DFT results

| crystal | space group | functional | magnetic moment per formula unit [μB] |
|---|---|---|---|
| Bi2Sb | I4/mmm | r2SCAN+rVV10 | 0.00 |